DFT results

## ReMo2NbS8 (space group Imm2, #44)
PBE+D3(BJ) results
unit-cell volume: 418.5 Å³
number of formula units Z: 2

## CoZr2 (space group I4/mcm, #140)
r²SCAN results
cell volume: 220.6 Å³
number of formula units Z: 4

## Sn3Se4 (space group Cmc21)
GGA-PBE results
unit cell volume (28 atoms): 837.5 Å³
volume per atom: 29.91 Å³

## CdBaS2 (space group Pnma, #62)
LDA results
unit-cell volume (16 atoms): 401.3 Å³